formula  symmetry  theory  Sommerfeld constant γ from r2SCAN [mJ/(mol K²)]
La2Zn5Ga3  Ibam  r2SCAN with the coupling to phonons  9.77
Sc5O4  P-3m1  r2SCAN with the coupling to phonons  20.76
W2Tc5Ge2  I4/mmm  r2SCAN with the coupling to phonons  21.10
NbAl3B8  P6/mmm  r2SCAN with the coupling to phonons  8.40
TaPdPt2  I4/mmm  r2SCAN with the coupling to phonons  3.81